Calculated properties

According to r2SCAN, BaSeBr (space group Immm) has a unit cell volume (Z = 4) of 443.8 Å³.
At the r2SCAN+SOC level, ordered Hf0.5Zr0.5Ta0.5Nb0.5Sn (space group Ama2) shows a unit cell volume of 504.3 Å³ and a number of atoms in the cell of 24.
According to MACE-MPA-0 (machine-learned potential), MnTi3S6 (space group R-3) has a unit cell volume (hexagonal axes) of 544.0 Å³, a number of formula units Z of 3 and a volume per atom of 18.13 Å³.
According to MACE-MPA-0 (machine-learned potential), CoPd3Sn4 (space group P-3m1) has a unit cell volume (Z = 1) of 158.7 Å³ and a volume per atom of 19.84 Å³.
At the LDA level, SnSSe (space group P3m1) shows a unit cell volume (Z = 2) of 138.1 Å³.
According to r2SCAN+U, U2ClF6 (space group C2/m) has a unit cell volume of 288.0 Å³ and a number of formula units Z of 2.
According to r2SCAN, BiEuLi (space group P6_3/mmc) has a unit cell volume (6 atoms) of 165.7 Å³.
According to PET-MAD-S 1.6 (machine-learned potential), Hg3SSe2 (space group P3m1) has a unit cell volume of 342.8 Å³ and a number of formula units Z of 2.
According to r2SCAN, IrSrBaO4 (space group Cmmm) has a unit cell volume (28 atoms) of 411.9 Å³.
According to PBEsol, SnCs2GeCl6 (space group P4/mmm) has a unit cell volume of 309.9 Å³ and a number of formula units Z of 1.
At the r2SCAN+rVV10 level, ReP (space group P-6m2) shows a unit cell volume (2 atoms) of 28.16 Å³ and a volume per atom of 14.08 Å³.
At the SevenNet-l3i5 (machine-learned potential) level, D019 GaFe3 shows a unit cell volume of 97.42 Å³ and a number of atoms in the cell of 8.